Calculated properties

pyrite FeS₂ (space group #205) by r²SCAN+rVV10 → unit-cell volume 156.2 Å³, number of formula units Z 4
NaZnAs (space group #194) by DFT-r2SCAN → unit-cell volume (6 atoms) 130.0 Å³
Sc₂Co₃ (space group #71) by DFT-r2SCAN → unit-cell volume (10 atoms) 153.4 Å³
C18H12AuS12 (space group P-1) by r²SCAN+D3(BJ) → unit-cell volume (Z = 1) 546.6 Å³, volume per atom 12.71 Å³
Rb₄SSe (space group #123) by vdW-DF-cx → unit-cell volume 241.2 Å³, number of formula units Z 1
Hg₄S₃Se (space group #139) by LAK → unit-cell volume 376.7 Å³, number of formula units Z 2, volume per atom 23.54 Å³
V₅Mo₃ (space group #123) by OFR2 → unit-cell volume (Z = 1) 111.0 Å³, volume per atom 13.88 Å³
CaO (space group #186) by rVV10 → unit-cell volume 133.8 Å³, number of atoms in the cell 8
ScPt₆Ag (space group #123) by SevenNet-l3i5 (machine-learned potential) → unit-cell volume 129.4 Å³, number of atoms in the cell 8
KCoAs (space group #129) by DFT-r2SCAN → unit-cell volume 161.8 Å³, number of formula units Z 2, volume per atom 26.96 Å³
WTiC₂ (space group #38) by PET-OMat-S (machine-learned potential) → unit-cell volume (16 atoms) 168.9 Å³
beta-Lu₂Si₂O₇ by PBE0 → unit-cell volume 277.4 Å³, number of atoms in the cell 22